amorphous ZnSnO3, La on Sn's site, mean over sites; HSE06 (remark: this method missed its lab check; a learned potential made the glass; often inside a band); vertical trap level above the valence band edge for q = 0 → -1 2.47 eV; EC − Et, vertical transition 0 → -1 0.00 eV
BaZn2(AsO4)2 (P21/c), Cr on Zn's site, site 4e at 0.08 0.69 0.06, in the growth that favours it most; r²SCAN with HSE06 band edges (remark: further charges may be stable); defect formation energy of the -2 charge state for EF at the valence band edge 10.79 eV
CH2HgN5 (No. 14); r²SCAN+rVV10 (remark: without LO-TO splitting); maximum zone-center phonon frequency (no LO-TO splitting) 3510 cm^-1
C12H16Cu2N8 (Fdd2); r²SCAN+rVV10; calculated band-gap energy 2.88 eV
Sn5SSe3Te (No. 160), +1.5% uniaxial strain along [0001]; PBEsol; ΔE vs. the undeformed cell 0.858 meV atom⁻¹; uniaxial normal stress (compression negative) 0.720 GPa
bowieite (Rh2S3), at 600 K; r²SCAN; cutoff frequency for 50% of the phonon heat transport in 100 nm grains 98 cm^-1; cutoff frequency for 90% of the phonon heat transport in 100 nm grains 164 cm^-1
ZrO2(110) [P2_1/c] covered by Ru(10-11) [P6_3/mmc]; r²SCAN+rVV10 with HSE06 band edges (remark: this method failed a lab check: a barrier's change between two metals on one substrate); electron injection barrier 1.90 eV; hole injection barrier 3.30 eV
LiCu2Sn (No. 194); r²SCAN (remark: metallic, and in good metals electrons carry most of the heat); ratio of bulk modulus to shear modulus 1.70; longitudinal wave speed cL 4.68 km/s; transverse elastic wave velocity vt 2.69 km/s; average sound velocity 2.98 km/s; Debye temperature 360 K; theoretical minimum κL 0.92 W/(m K)
Ag3TaSSe3 (R3m); PBEsol; lowest ω_opt(Γ) (< 0 if imaginary) 42.29 cm^-1; orientationally averaged electronic relative permittivity εr,∞ 5.612; lattice thermal conductivity (κxx + κyy + κzz)/3 at room temperature 2.995 W/(m K); κL perpendicular to c at room temperature 2.761 W/(m K); κL along the c axis at room temperature 3.462 W/(m K); average lattice thermal conductivity of the isotopically pure crystal at room temperature 3.015 W/(m K)
Ti3GaC (No. 65); r²SCAN; C11 274 GPa; C12 98.7 GPa; C13 68.8 GPa; C22 254 GPa; C23 65.3 GPa; C33 347 GPa
LaAuInGe2 (No. 119), on the lattice of LaAuAgGe2; r²SCAN-L; electronic DOS in a window of about ±0.2 eV centered on the Fermi energy 0.467 states/eV per atom
Zr2SeS3 (Pmn21); r²SCAN+rVV10; Zr phonon band center 153 cm^-1; Se phonon band center 150 cm^-1; S phonon band center 249 cm^-1
Hf2CuAg (P4mm); r²SCAN; shear modulus G 55.5 GPa; Young's modulus of elasticity 146 GPa; Poisson ratio (ν) 0.31; ρ_calc 12.2 g/cm^3; modulus of hydrostatic compression 131 GPa; Ranganathan–Ostoja-Starzewski anisotropy index 0.67
Cu(100)/PdSe2 monolayer junction; r²SCAN+rVV10 (remark: the sheet didn't stay whole); energy per unit area to separate the interface into unrelaxed slabs 1.977 J/m^2; interface distance d 1.866 Å; work function Φ of the contact 4.592 eV; sheet-induced vacuum level shift 0.529 eV
Sc2HfSi2 (No. 127); r²SCAN; number of 3d electrons per scandium atom in filled states 1.9; barycentre of the filled part of the Sc 3d band referenced to the Fermi energy -1.62 eV; number of 5d electrons per hafnium atom in filled states 3.0; barycentre of the filled part of the Hf 5d band referenced to the Fermi energy -1.53 eV; number of 3p electrons per silicon atom in filled states 3.2; barycentre of the filled part of the Si 3p band referenced to the Fermi energy -2.69 eV
AuNiSn (No. 129); r²SCAN; phonon-induced electrical resistivity parallel to the basal plane at room temperature 16.05 uOhm cm; phonon-induced electrical resistivity in the c direction at room temperature 16.11 uOhm cm; electron-phonon coupling strength λ 0.438; 300 K electron mean free path 6.398 nm